{"formula": "K2CeNb5O15", "sg": "P4/mbm, No. 127", "xc": "r2SCAN+U", "m(Ce) [μ_B]": 0.94}
{"formula": "Ni4Cu3", "sg": "I4/mmm, No. 139", "xc": "DFT (r2SCAN)", "density of states N(E) averaged over approximately EF ± 0.2 eV [states/eV per atom]": 0.920, "spin polarization around the Fermi energy [%]": -62.81, "largest atomic spin magnetic moment [μ_B]": 0.647}
{"formula": "La6Al2GeS14", "sg": "P3, No. 143", "case": "electron carriers", "xc": "HSE06 with spin–orbit coupling", "thermopower S with 1e+18 carriers/cm³ at 900 K [μV K⁻¹]": -704, "thermopower S with 1e+19 carriers/cm³ at 900 K [μV K⁻¹]": -506, "thermopower S with 1e+20 carriers/cm³ at 900 K [μV K⁻¹]": -309, "thermopower S with 1e+21 carriers/cm³ at 900 K [μV K⁻¹]": -114}
{"formula": "Ca2PtAu", "sg": "Amm2, No. 38", "case": "Zr dopant on a Ca site (ZrCa) (next to 4 Au and 3 Pt), on 1 of 12 sublattice sites", "xc": "r2SCAN-L", "density of states N(E) averaged over approximately EF ± 0.4 eV [states/eV per atom]": 0.459}
{"formula": "Li8TaNb7O24", "sg": "R3", "xc": "DFT (r2SCAN)", "u_rms of O along c at 298 K [Å]": 0.081, "u_rms of O perpendicular to c at 298 K [Å]": 0.080}
{"formula": "LiSiBS4", "sg": "I-4, No. 82", "xc": "r2SCAN with spin–orbit coupling", "band gap Eg including spin-orbit coupling (r2SCAN) [eV]": 3.45}
{"formula": "Cs3TlTh2Te6", "sg": "C2/m", "xc": "r2SCAN+rVV10", "b-axis electron effective mass [m_0]": 0.40, "me*[001] [m_0]": 0.72, "conduction-band effective mass along the bc-plane normal [m_0]": 32}
{"formula": "Ce2Zr2O7 pyrochlore", "xc": "r2SCAN+U", "magnetic moment [μ_B/atom]": 0.18}
{"formula": "KAu3In4", "sg": "P4/mmm, No. 123", "xc": "DFT (r2SCAN)", "K 3p orbital occupancy per atom": 6.0, "centroid of the occupied K 3p PDOS (EF = 0) [eV]": -14.47, "Au 5d orbital occupancy per atom": 9.6, "centroid of the occupied Au 5d PDOS (EF = 0) [eV]": -4.77, "In 5s orbital occupancy per atom": 1.3, "centroid of the occupied In 5s PDOS (EF = 0) [eV]": -5.25}
{"formula": "NiCuSn2", "sg": "P-3m1, No. 164", "xc": "DFT (r2SCAN)", "CIELAB lightness L*": 83, "CIELAB a* (+ red, − green)": -2, "CIE b*": -1, "C* (CIELAB color)": 2}
{"formula": "monoclinic Bi4Ti3O12", "case": "Bi-on-Ti antisite (BiTi), 2a site at x = 0.83, y = 0.25, z = 0.49, growth conditions giving the lowest defect formation energy", "xc": "r2SCAN with HSE06 band edges", "ΔHf (EF = E_VBM + Eg/2) [eV]": 1.20}
{"formula": "Ta4In", "sg": "C2/m, No. 12", "case": "(100) face, 6.8 Å thin film", "xc": "DFT-PBEsol", "remark": "doubtful: the cells may differ in a second way, such as a distortion that only some of them made, so their differences needn't come from the stated change", "surface energy [J/m2]": 3.62}
{"formula": "CoRu7", "sg": "P-6m2, No. 187", "xc": "DFT (r2SCAN)", "D_calc [g/cm3]": 12.07, "energy above the lowest-energy combination of other phases [meV atom⁻¹]": 77, "atomisation energy per atom [eV per atom]": 6.02, "electronic density of states at the Fermi level N(EF) [per eV per atom]": 0.98}
{"formula": "PbCN2", "sg": "R-3m, No. 166", "xc": "optB86b-vdW", "heat of formation [eV per atom]": 0.08}
{"formula": "Hf3TiCr8", "sg": "P3m1, No. 156", "xc": "DFT (r2SCAN)", "mean atoms-in-molecules (AIM) charge on Hf [e]": 1.22, "mean atoms-in-molecules (AIM) charge on Ti [e]": 1.25, "mean atoms-in-molecules (AIM) charge on Cr [e]": -0.62}
{"formula": "Ba3PaF10", "sg": "Cmcm, No. 63", "xc": "DFT (r2SCAN)", "magnitude of ms(Pa) with SOC [μ_B]": 0.74, "total spin magnetization with SOC [μB per formula unit]": 0.94}
{"formula": "μ-Mo6Co7", "xc": "hybrid DFT (HSE06)", "calculated bandgap energy [eV]": 0.00}
{"formula": "NdRh2Pt3", "sg": "Cmmm, No. 65", "xc": "PET-OMat-S (machine-learned potential)", "atomic volume [Å^3/atom]": 18.2}
{"formula": "CsO3", "sg": "P2_1/c, No. 14", "xc": "DFT (r2SCAN)", "max. phonon frequency [1/cm]": 1083, "phonon band centre [1/cm]": 285, "Debye temperature from the mean phonon frequency [K]": 547, "width of the largest phonon bandgap [1/cm]": 436, "zero-point vibrational energy (ZPVE) [meV atom⁻¹]": 53.0, "specific heat cv at 298 K [J/(g K)]": 0.447}
{"formula": "AgInTe2(001)/Ca3SnO(100) heterojunction", "xc": "r2SCAN+rVV10 with HSE06 band edges", "VBO (AgInTe2 − Ca3SnO) [eV]": -1.24, "CBO (AgInTe2 − Ca3SnO) [eV]": -0.685}
{"formula": "Ti2In", "sg": "Cmcm, No. 63", "case": "(001) plane strained biaxially by -2.25%, remaining dimensions unchanged", "xc": "DFT (r2SCAN)", "lowest zone-center optical phonon frequency (negative if imaginary) [1/cm]": 24.58}
{"formula": "TiAu6Pb", "sg": "C2/m, No. 12", "xc": "optPBE-vdW", "heat of formation [eV per atom]": -0.16}
{"formula": "SrGe on BP(001)", "xc": "r2SCAN with HSE06 band edges", "remark": "this method failed its lab check", "electron injection barrier [eV]": 1.20, "hole injection barrier [eV]": 0.75}
{"formula": "NpTaO5", "sg": "C2/c, No. 15", "xc": "r2SCAN+U", "closest Ta–O contact distance [Å]": 1.94, "closest Np–O contact distance [Å]": 1.95}
{"formula": "Ga3PTe3", "sg": "Cm, No. 8", "xc": "HSE06 with spin–orbit coupling", "σ/τ at zero doping and T = 300 K [×10¹⁸ per Ω m s]": 0.00073, "σ/τ at zero doping and T = 600 K [×10¹⁸ per Ω m s]": 0.094, "σ/τ at zero doping and T = 900 K [×10¹⁸ per Ω m s]": 0.68}
{"formula": "Cs3HIF", "sg": "P2_1/m, No. 11", "xc": "r2SCAN+rVV10 shifted to the HSE06 gap", "energy at which direct absorption first reaches 1 per micrometre [eV]": 4.21, "calculated absorption threshold measured from the band-gap energy [eV]": 0.10, "energy at which direct absorption first reaches 10 per micrometre [eV]": 4.48, "absorption coefficient at 589 nm from direct transitions [per μm]": 0.00, "limiting efficiency of a 0.5-micrometre-thick solar cell based on the direct absorption spectrum [%]": 0.0}
{"formula": "CeHf7O16", "sg": "P1", "xc": "GW (G0W0@r2SCAN)", "VBM quasiparticle weight Z": 0.76, "CBM quasiparticle weight Z": 0.59}
{"formula": "CaMnCl6", "sg": "C2, No. 5", "case": "atomically thin sheet, 2L", "xc": "DFT (r2SCAN)", "calculated bandgap energy [eV]": 1.66}
{"formula": "SrLa2GeN", "sg": "P4/mmm, No. 123", "xc": "r2SCAN+rVV10", "ρλ along the worst axis [×10⁻¹⁶ Ω m²]": 27.3}
{"formula": "chalcopyrite CdGeP2", "sg": "I-42d, No. 122", "measured": "a = 5.74, c = 10.776 Å (chalcopyrite, 298 K)", "xc": "DFT-PBE", "unit-cell parameter a [Å]": 5.802, "lattice parameter c [Å]": 10.975}
{"formula": "chalcopyrite ZnGeSb2", "sg": "I-42d, No. 122", "case": "T = 300 K", "xc": "r2SCAN+rVV10", "phonon frequency below which 50% of the heat is carried [1/cm]": 36, "phonon frequency below which 90% of the heat is carried [1/cm]": 78}
{"formula": "Cs3NaV2Cl9", "sg": "C2/m", "xc": "r2SCAN+U+rVV10", "energy offset ΔE to the next same-spin valence band [eV]": 0.42}